Computed values

vanadium(IV) selenide (VSe₂) (P6₃/mmc), anion: Se | r2SCAN+rVV10 | reaction energy for hydrolysis to H₂Se: -0.13 eV per H₂O